Simulation summary

CsTiVF₆ (Imma) by r2SCAN+U -> conventional cell volume (36 atoms) 594.0 Å³